We ran r2SCAN+rVV10 on Mg<sub>2</sub>Se<sub>6</sub>Zn [P2<sub>1</sub>/c] and found that its cell volume V (18 atoms) is 394.0 Å³.
When CeRh<sub>3</sub> [Pm-3m] is calculated with r2SCAN-L, the unit cell volume (4 atoms) is 67.16 Å³ and the volume per atom is 16.79 Å³.
We ran PBEsol on BiCaFHg [P4/nmm] and found that its unit cell volume (Z = 2) is 180.9 Å³ and its volume per atom is 22.61 Å³.
We ran PBEsol on CuZn [R-3m] and found that its conventional cell volume (hexagonal axes, Z = 3) is 74.59 Å³.
When Ag<sub>4</sub>B<sub>4</sub>SSe<sub>6</sub>Te [P1] is calculated with PET-OMAD-S (machine-learned potential), the unit-cell volume (16 atoms) is 298.4 Å³ and the volume per atom is 18.65 Å³.
When C<sub>2</sub>Ge<sub>3</sub>Sn [Cm] is calculated with PBEsol, the unit cell volume is 196.0 Å³ and the number of formula units Z is 2.
We ran PBE+D3(BJ) on TiReS2Te2 [P-6m2] and found that its unit cell volume is 126.5 Å³ and its number of formula units Z is 1.
We ran r2SCAN+rVV10 on Mg<sub>7</sub>Sb<sub>2</sub>Sn<sub>2</sub> [R-3m] and found that its volume of the conventional unit cell (hexagonal axes, 33 atoms) is 849.4 Å³.
When Co<sub>2</sub>NiPt<sub>6</sub> [Fmmm] is calculated with EAM (force field), the unit cell volume is 487.9 Å³, the number of atoms in the cell is 36 and the volume per atom is 13.55 Å³.
We ran HSE06 on AuBa<sub>2</sub>Mg [Amm2] and found that its unit cell volume is 318.3 Å³, its number of formula units Z is 2 and its volume per atom is 39.79 Å³.
We ran PBEsol on Bi<sub>2</sub>CuLiSr<sub>2</sub> [P-6m2] and found that its unit cell volume (Z = 1) is 165.1 Å³.
We ran r2SCAN+SOC on Sb3Se4 [P63/m] and found that its conventional cell volume (Z = 2) is 400.7 Å³.
When Au<sub>5</sub>Y [P4/mmm] is calculated with vdW-DF, the conventional cell volume is 124.1 Å³ and the number of formula units Z is 1.
We ran LDA on NaBi2NbO6 [P4mm] and found that its unit cell volume is 144.3 Å³ and its number of formula units Z is 1.
We ran PBEsol on spinel zinc gallate and found that its conventional cell volume (56 atoms) is 581.3 Å³.
When Pt<sub>3</sub>Y<sub>7</sub> [P6<sub>3</sub>mc] is calculated with r2SCAN, the cell volume V is 539.2 Å³ and the number of atoms in the cell is 20.
When Al<sub>2</sub>As<sub>3</sub>B<sub>2</sub>P [Cm] is calculated with PBEsol, the cell volume is 277.8 Å³ and the number of formula units Z is 2.
When Bi<sub>3</sub>PTe<sub>2</sub> [C2/c] is calculated with r2SCAN+rVV10, the unit-cell volume is 722.6 Å³ and the number of formula units Z is 4.
We ran PBE on AlN [Fm-3m] and found that its unit cell volume is 67.33 Å³ and its number of formula units Z is 4.
When HfSbSe<sub>6</sub>Si [C2/m] is calculated with r2SCAN+rVV10, the unit cell volume is 1948 Å³ and the number of atoms in the cell is 72.
We ran HISS on AsMnSrZn [P4/nmm] (remark: doubtful) and found that its unit-cell volume (8 atoms) is 203.5 Å³ and its volume per atom is 25.43 Å³.
When InO<sub>6</sub>RuSr<sub>2</sub> [C2/m] is calculated with r2SCAN, the unit cell volume (20 atoms) is 260.8 Å³.
We ran PBE on HfGeO4 [Cmmm] and found that its conventional cell volume is 135.2 Å³ and its number of formula units Z is 2.
When Fe<sub>15</sub>GaGe<sub>4</sub> [R-3m] is calculated with r2SCAN, the volume of the unit cell (hexagonal axes) is 717.0 Å³ and the number of formula units Z is 3.
We ran BLYP on AgCl<sub>3</sub>Li<sub>2</sub> [C2/m] and found that its cell volume V is 482.3 Å³ and its number of atoms in the cell is 24.
When SrAu2As2 [P4/nmm] is calculated with PBE, the unit-cell volume (Z = 2) is 227.1 Å³.
We ran r2SCAN+D3(BJ)-ATM on indium(III) oxide (In<sub>2</sub>O<sub>3</sub>) [R-3] and found that its cell volume V (hexagonal axes) is 401.0 Å³, its number of atoms in the cell is 30 and its volume per atom is 13.37 Å³.
When Ag<sub>2</sub>Pt [P-3m1] is calculated with r2SCAN, the unit-cell volume (Z = 1) is 48.96 Å³.
When As<sub>2</sub>AuCdLa [P3m1] is calculated with vdW-DF2, the unit cell volume is 143.2 Å³ and the number of atoms in the cell is 5.
When tetragonal CsO2 [I4/mmm] is calculated with CHGNet 0.3.0 (machine-learned potential), the volume of the unit cell (6 atoms) is 153.2 Å³.
We ran r2SCAN+rVV10 on V2WMo2O12 [P21/c] and found that its volume of the conventional unit cell (Z = 4) is 1085 Å³.
We ran PBE on O<sub>2</sub>SnZn [Pm] and found that its unit cell volume (Z = 3) is 193.4 Å³ and its volume per atom is 16.12 Å³.